First-principles data

Task: estimate the r2SCAN result for the Ni 2p core level of CoNi7Si8 in P-1, triclinic (reference: NiAl, in space group 221).
Answer: core-level binding energy referenced to the Fermi level 853.56 eV, BE shift 0.76 eV, ΔBE (initial-state contribution) 0.71 eV and final-state part of the XPS binding energy shift 0.05 eV

Task: estimate the r2SCAN result for the Cu 2p core level of CuRh2Se4 in Fd-3m (reference: copper, in space group 225).
Answer: core-level binding energy referenced to the Fermi level 932.26 eV, BE shift -0.44 eV, ΔBE (initial-state contribution) -0.45 eV and final-state part of the XPS binding energy shift 0.01 eV

Task: estimate the r2SCAN result for the Sn 3d core level of Ni20Sn3B6 in Fm-3m, cubic (reference: white tin, in space group 141).
Answer: core-level binding energy referenced to the Fermi level 485.17 eV, BE shift 0.27 eV, ΔBE (initial-state contribution) -0.01 eV and final-state part of the XPS binding energy shift 0.28 eV